Calculated properties

At the harmonic phonons (r²SCAN, with PBEsol+U's Born charges) level, MgVO₂ (magnesium vanadium oxide) in R-3m shows a most imaginary phonon (negative, or 0 if there is none) by r2SCAN of 0 cm⁻¹, a top of the phonon spectrum by r2SCAN of 680 cm⁻¹, a mean phonon frequency by r2SCAN of 376 cm⁻¹, a ratio of the lowest phonon gap's upper edge to its lower (1 if there is no gap) by r2SCAN of 1, a zero-point energy by r2SCAN of 69.9 meV per atom and a vibrational entropy at 298 K by r2SCAN of 60.4 J/(mol K).

At the harmonic phonons (r²SCAN, with PBEsol+U's Born charges) level, Mg₂Mn(CN₂)₃ in P-3m1 shows a most imaginary phonon (negative, or 0 if there is none) by r2SCAN of 0 cm⁻¹, a top of the phonon spectrum by r2SCAN of 2280 cm⁻¹, a mean phonon frequency by r2SCAN of 576 cm⁻¹, a ratio of the lowest phonon gap's upper edge to its lower (1 if there is no gap) by r2SCAN of 1.27, a zero-point energy by r2SCAN of 107.2 meV per atom and a vibrational entropy at 298 K by r2SCAN of 186 J/(mol K).